DFT results

With r²SCAN, we obtain for Ca2Pd3Sn [R-3m] an absorption cross section per unit volume of a small sphere in water from 400 to 700 nm of 29 μm²/μm³ and an absorption cross section per unit volume of a small sphere in water from 700 to 1350 nm of 4.9 μm²/μm³.

Calculations on AlPd<sub>8</sub>Se<sub>2</sub> [C2/m] with r²SCAN yield an absorption cross section per unit volume of a small sphere in water from 400 to 700 nm of 19 μm²/μm³ and an absorption cross section per unit volume of a small sphere in water from 700 to 1350 nm of 4.8 μm²/μm³.